First-principles data

Sb-substituted Cu10Sn3 (2 of 6 Sn sites) was studied in r²SCAN, where its volume change on forming from the elements equals -9.47 %, its heat of formation equals 0.0422 eV/atom and its energy above competing phases equals 0.058 eV/atom.